HSE predicts that rhombohedral TbOF (remark: 4f levels left out) has a calculated least direct gap of 6.56 eV. HSE gives InI (Cmcm) a calculated least direct gap of 1.63 eV and a calculated band gap with spin-orbit coupling of 1.55 eV.